Computed values

compound; space group; method; computed direct band gap [eV]; observed
Hg₃Te₂I₂; I2₁3; HSE; 2.53; Hg3Te2I2 (C2/c): band gap 1.93 eV